Simulation summary

C₉H₁₀O₄ (P2₁, No. 4) by r2SCAN+SOC => valence spin splitting 0.00 meV, conduction spin splitting 0.00 meV
GaKO₂ (Pbca, No. 61) by r2SCAN+SOC => valence spin splitting 0.00 meV, valence spin splitting coefficient α 0.00 eV Å, conduction spin splitting 0.00 meV, conduction spin splitting coefficient α 0.00 eV Å
SrSi(PO4)2 (C2/m) by r2SCAN+SOC => valence spin splitting 0.00 meV, valence spin splitting coefficient α 0.00 eV Å, conduction spin splitting 0.00 meV, conduction spin splitting coefficient α 0.00 eV Å
Ba₄O₂₆Ti₁₁ (P1, No. 1) by r2SCAN+SOC => valence spin splitting 2 meV, conduction spin splitting 7 meV, conduction spin splitting coefficient α 0.06 eV Å
Br₂O₆Sr (Cc, No. 9) by r2SCAN+SOC => valence spin splitting 2 meV, conduction spin splitting 33 meV
Br₃ClCs₂Pb (Immm, No. 71) by r2SCAN+SOC => valence spin splitting 0.00 meV, valence spin splitting coefficient α 0.00 eV Å, conduction spin splitting 0.00 meV, conduction spin splitting coefficient α 0.00 eV Å
Ga₂I₄InTl (P2/m, No. 10) by r2SCAN+SOC => valence spin splitting 0.00 meV, valence spin splitting coefficient α 0.00 eV Å, conduction spin splitting 0.00 meV, conduction spin splitting coefficient α 0.00 eV Å
AuBaTe₃Y (P2₁/m, No. 11) by r2SCAN+SOC => valence spin splitting 0.00 meV, valence spin splitting coefficient α 0.00 eV Å, conduction spin splitting 0.00 meV, conduction spin splitting coefficient α 0.00 eV Å
Cl₈In₃Na₃Zn (R3̄m, No. 166) by r2SCAN+SOC => valence spin splitting 0.00 meV, valence spin splitting coefficient α 0.00 eV Å, conduction spin splitting 0.00 meV, conduction spin splitting coefficient α 0.00 eV Å
CrO₄Rb₂ (Pnma, No. 62) by r2SCAN+SOC => valence spin splitting 0.00 meV, valence spin splitting coefficient α 0.00 eV Å, conduction spin splitting 0.00 meV, conduction spin splitting coefficient α 0.00 eV Å
Cl₃HTl₂ (P1̄, No. 2) by r2SCAN+SOC => valence spin splitting 0.00 meV, valence spin splitting coefficient α 0.00 eV Å, conduction spin splitting 0.00 meV, conduction spin splitting coefficient α 0.00 eV Å
AtBr₇Cs₂ (I4/mmm, No. 139) by r2SCAN+SOC => valence spin splitting 0.00 meV, valence spin splitting coefficient α 0.00 eV Å, conduction spin splitting 0.00 meV, conduction spin splitting coefficient α 0.00 eV Å
C₁₈H₈N₂ (P2₁/c, No. 14) by r2SCAN+SOC => valence spin splitting 0.00 meV, valence spin splitting coefficient α 0.00 eV Å, conduction spin splitting 0.00 meV, conduction spin splitting coefficient α 0.00 eV Å
B₂BaHfO₆ (R3̄, No. 148) by r2SCAN+SOC => valence spin splitting 0.00 meV, valence spin splitting coefficient α 0.00 eV Å, conduction spin splitting 0.00 meV, conduction spin splitting coefficient α 0.00 eV Å
C15H15AsMoO3Si (P-1) by r2SCAN+SOC => valence spin splitting 0.00 meV, valence spin splitting coefficient α 0.00 eV Å, conduction spin splitting 0.00 meV, conduction spin splitting coefficient α 0.00 eV Å
GaO₄P (I4̄, No. 82) by r2SCAN+SOC => valence spin splitting 0.00 meV, conduction spin splitting 0.00 meV
C6H8N4S (C2/c) by r2SCAN+SOC => valence spin splitting 0.00 meV, valence spin splitting coefficient α 0.00 eV Å, conduction spin splitting 0.00 meV, conduction spin splitting coefficient α 0.00 eV Å
Na₂Mg(SO₃)₂·2H₂O (P1̄, No. 2) by r2SCAN+SOC => valence spin splitting 0.00 meV, valence spin splitting coefficient α 0.00 eV Å, conduction spin splitting 0.00 meV, conduction spin splitting coefficient α 0.00 eV Å
Ac₂H₂SSe (P3̄m1, No. 164) by r2SCAN+SOC => valence spin splitting 0.00 meV, valence spin splitting coefficient α 0.00 eV Å, conduction spin splitting 0.00 meV, conduction spin splitting coefficient α 0.00 eV Å
O₃RhSc (P2₁/c, No. 14) by r2SCAN+SOC => valence spin splitting 0.00 meV, valence spin splitting coefficient α 0.00 eV Å, conduction spin splitting 0.00 meV, conduction spin splitting coefficient α 0.00 eV Å
AuCl₆Cs₂Li (I4/mmm, No. 139) by r2SCAN+SOC => valence spin splitting 0.00 meV, valence spin splitting coefficient α 0.00 eV Å, conduction spin splitting 0.00 meV, conduction spin splitting coefficient α 0.00 eV Å
C₁₄H₁₃N₃O₆ (P2₁, No. 4) by r2SCAN+SOC => valence spin splitting 0.00 meV, conduction spin splitting 0.00 meV
S₂TeZr (P2₁/m, No. 11) by r2SCAN+SOC => valence spin splitting 0.00 meV, valence spin splitting coefficient α 0.00 eV Å, conduction spin splitting 0.00 meV, conduction spin splitting coefficient α 0.00 eV Å
C26H26BrN3O3 (P1) by r2SCAN+SOC => valence spin splitting 1 meV, conduction spin splitting 0.00 meV
Cd(BF4)2 (C2/c) by r2SCAN+SOC => valence spin splitting 0.00 meV, valence spin splitting coefficient α 0.00 eV Å, conduction spin splitting 0.00 meV, conduction spin splitting coefficient α 0.00 eV Å
Tl2PbNb2O7 (C2/m) by r2SCAN+SOC => valence spin splitting 0.00 meV, valence spin splitting coefficient α 0.00 eV Å, conduction spin splitting 0.00 meV, conduction spin splitting coefficient α 0.00 eV Å
C8H20Br4N2Pb (P21/c) by r2SCAN+SOC => valence spin splitting 0.00 meV, valence spin splitting coefficient α 0.00 eV Å, conduction spin splitting 0.00 meV, conduction spin splitting coefficient α 0.00 eV Å